Within PBE, Sc4TiNi2Si (Ima2) is found to have a unit cell volume (Z = 4) of 583.7 Å³. BeMg$_{2}$ZnS$_{4}$ (C2) was studied in r²SCAN, where its unit cell volume equals 312.8 Å³, its number of formula units Z equals 2 and its volume per atom equals 19.55 Å³. MgCd$_{5}$Te$_{6}$ (R3) was studied in PBEsol, where its unit cell volume (hexagonal axes, Z = 3) equals 1225 Å³. Within PET-OMat-S (machine-learned potential), Cs$_{3}$Sb$_{2}$I$_{9}$ (P$\bar{3}$m1) is found to have a unit cell volume of 694.8 Å³ and a number of atoms in the cell of 14. Within r²SCAN, Pt$_{2}$ZrSn (Fm$\bar{3}$m) is found to have a unit cell volume (16 atoms) of 292.3 Å³. Within r²SCAN+U, Fe$_{4}$W$_{2}$O$_{9}$ (C2) is found to have a unit cell volume of 677.4 Å³ and a number of formula units Z of 4. AgAu4 (I4/m) was studied in r²SCAN+rVV10, where its unit cell volume equals 171.6 Å³ and its number of atoms in the cell equals 10. Within r²SCAN, Ba$_{3}$Lu$_{3}$H$_{2}$O$_{6}$F (C2) is found to have a unit cell volume (30 atoms) of 475.2 Å³. Within LDA, CTe2 (Cmce) (remark: doubtful: it relaxed to a cell whose proportions differ from the given one's by over 8%) is found to have a unit cell volume of 331.2 Å³, a number of atoms in the cell of 12 and a volume per atom of 27.60 Å³. Within r²SCAN+rVV10, AcBiO3 (P21/c) is found to have a unit cell volume (20 atoms) of 338.8 Å³. LiP (P2$_{1}$/c) was studied in r²SCAN, where its unit cell volume equals 250.6 Å³ and its number of formula units Z equals 8. Within PET-MAD-S 1.6 (machine-learned potential), Au$_{3}$Cu$_{2}$ (C2/m) is found to have a unit cell volume (10 atoms) of 154.1 Å³. ScAs (P6$_{3}$/mmc) was studied in revTPSS, where its unit cell volume equals 83.55 Å³ and its number of atoms in the cell equals 4. Within r²SCAN, Ti$_{6}$Ge$_{2}$As (P$\bar{6}$2m) is found to have a unit cell volume of 145.2 Å³ and a number of atoms in the cell of 9. Within BLYP, CuAlC$_{2}$O$_{6}$ (R$\bar{3}$) is found to have a unit cell volume (hexagonal axes) of 296.5 Å³ and a number of atoms in the cell of 30. Ba$_{3}$CaLa$_{2}$N$_{4}$ (Pm) was studied in r²SCAN+D3(BJ), where its unit cell volume equals 257.2 Å³ and its number of formula units Z equals 1.